Calculated properties

| Crystal | Symmetry | Method | Formation energy per atom [eV/atom] |
|---|---|---|---|
| La<sub>3</sub>IrCuNiAl<sub>3</sub> | #189 | SOGGA | -0.53 |
| Sn3Ge4S3Se4 | R3m | SevenNet-l3i5 (machine-learned potential) | -0.30 |